Simulation summary

OFR2 predicts that Rh2VSn (I4/mmm) has a spin moment of V of 1.26 μB.
LAK predicts that rock-salt VO (Fm-3m) has a spin moment of V of 2.15 μB.
revTPSS gives 1T-VSe2 a spin moment of V of 0.69 μB.